monoclinic lanthanum zinc carbide LaZnC (C2/m) by r2SCAN → density of electronic states at ε_F 0.76 per eV per atom
monoclinic SrGe2F6 (C2/m), (201) surface, terminated by F over GeF2 by r2SCAN+rVV10 → isotropic surface stress f (tensile positive) 0.7 N/m